First-principles data

1. Co<sub>6</sub>NbTi (Fm-3m, No. 225): LDA volume of the unit cell (Z = 4) 351.5 Å³
2. Magnéli phase V<sub>8</sub>O<sub>15</sub>: r²SCAN unit cell volume (Z = 2) 456.8 Å³, volume per atom 9.930 Å³
3. HfMoGe (Pnma): MACE-MPA-0 (machine-learned potential) volume of the conventional unit cell (Z = 4) 204.8 Å³, volume per atom 17.06 Å³
4. AuAgCu<sub>8</sub> (P2/m, No. 10): r²SCAN cell volume V (Z = 1) 128.9 Å³
5. hcp silicon: LDA unit cell volume (2 atoms) 27.76 Å³
6. Ga<sub>4</sub>GeSb<sub>2</sub>Se (I-4, No. 82): r2SCAN+rVV10 conventional cell volume 414.6 Å³, number of atoms in the cell 16
7. BiYO<sub>2</sub>I<sub>2</sub> (P4mm, No. 99): LDA unit-cell volume 137.1 Å³, number of formula units Z 1, volume per atom 22.85 Å³
8. SbSe<sub>2</sub> (C2/m, No. 12): HSE06+D3 volume of the conventional unit cell 660.6 Å³, number of formula units Z 8
9. Y<sub>3</sub>MgN (Pm-3m, No. 221): PET-MAD-S 1.6 (machine-learned potential) volume of the unit cell 115.4 Å³, number of formula units Z 1, volume per atom 23.08 Å³
10. ZnCd<sub>3</sub>Se<sub>4</sub> (P-43m, No. 215): LDA conventional cell volume 208.5 Å³, number of formula units Z 1, volume per atom 26.06 Å³
11. Mn<sub>2</sub>Ce<sub>2</sub>SiGe (P4mm, No. 99): PET-OMat-S (machine-learned potential) unit cell volume 114.3 Å³, number of formula units Z 1
12. NiCoMnSe<sub>3</sub> (P2<sub>1</sub>/m, No. 11): rVV10 (remark: doubtful) unit-cell volume (Z = 2) 223.1 Å³, volume per atom 18.59 Å³
13. AuRb<sub>2</sub>Cs<sub>2</sub>Br<sub>3</sub> (Cmmm, No. 65): rMS-RPBEl cell volume (16 atoms) 841.9 Å³
14. SnCuSb (I4mm, No. 107): r2SCAN+D3(BJ) unit cell volume 129.6 Å³, number of formula units Z 2
15. Cu<sub>8</sub>Co (I4/mmm, No. 139): GGA-PBEsol unit cell volume (Z = 2) 202.2 Å³
16. TlNa<sub>2</sub>SbTe<sub>4</sub> (I-42m, No. 121): r2SCAN+rVV10 volume of the conventional unit cell (Z = 2) 522.1 Å³
17. Li3GeVO5 (C2/m): r2SCAN+U+rVV10 volume of the conventional unit cell 344.8 Å³, number of formula units Z 4, volume per atom 8.620 Å³
18. CrTi<sub>2</sub> (Cmcm, No. 63): AM05 unit cell volume (Z = 4) 174.4 Å³, volume per atom 14.53 Å³
19. Hg<sub>4</sub>S<sub>3</sub>Te (P3m1, No. 156): Stillinger-Weber (force field) unit cell volume 215.4 Å³, number of formula units Z 1
20. HgMg<sub>4</sub>Se<sub>2</sub>Te<sub>3</sub> (Imm2, No. 44): MACE-MPA-0 (machine-learned potential) unit-cell volume 638.1 Å³, number of formula units Z 2
21. V<sub>2</sub>MnK<sub>2</sub>O<sub>7</sub> (C2/c, No. 15): r2SCAN+rVV10 unit-cell volume (Z = 4) 679.2 Å³
22. Sc<sub>4</sub>Sb<sub>3</sub>S (Cmmm, No. 65): r2SCAN+SOC unit-cell volume 376.1 Å³, number of formula units Z 2
23. face-centered cubic titanium: MS2 conventional cell volume 68.96 Å³, number of atoms in the cell 4
24. Ni<sub>2</sub>Pd<sub>2</sub>Mn<sub>3</sub> (R3m, No. 160): MACE-MPA-0 (machine-learned potential) (remark: not the ground state) conventional cell volume (hexagonal axes, Z = 3) 270.1 Å³, volume per atom 12.86 Å³
25. BeGa2SnAs4 (I-4): r²SCAN conventional cell volume 361.0 Å³, number of formula units Z 2
26. InLa<sub>2</sub>O<sub>2</sub> (I4/mmm, No. 139): PET-OMat-S (machine-learned potential) cell volume V (Z = 2) 242.7 Å³
27. Pb<sub>2</sub>Cs<sub>2</sub>Cl<sub>3</sub>Br<sub>3</sub> (P4mm, No. 99): GGA-PBEsol cell volume V 383.3 Å³, number of formula units Z 1
28. Mg(ClO<sub>4</sub>)<sub>2</sub> (magnesium perchlorate) (P2<sub>1</sub>/c, No. 14): r²SCAN volume of the conventional unit cell 282.9 Å³, number of formula units Z 2
29. Y<sub>2</sub>Ba<sub>2</sub>O<sub>5</sub> (Pbam, No. 55): r²SCAN volume of the unit cell 323.1 Å³, number of atoms in the cell 18, volume per atom 17.95 Å³
30. CaAu2P (Cm): PET-OMat-S (machine-learned potential) cell volume V (Z = 2) 177.9 Å³
31. K2TaSbO6 (R3): r²SCAN conventional cell volume (hexagonal axes) 462.0 Å³, number of formula units Z 3
32. VHfW<sub>2</sub>S<sub>8</sub> (Pmm2, No. 25): vdW-DF-cx volume of the unit cell (Z = 1) 219.5 Å³, volume per atom 18.29 Å³